Calculated properties

formula; space group; case; theory; energy of the defect's acceptor level (E_VBM = 0) [eV]; deepest defect level measured from the nearest band edge [eV]; photon energy ħω_max at the maximum of the defect emission band [eV]; classical capture barrier [eV]
tetragonal Al2CS; I-42d, #122; Mg atom occupying an Al lattice site; r²SCAN, against HSE06's band edges; 1.15; 1.15; 1.10; 1.13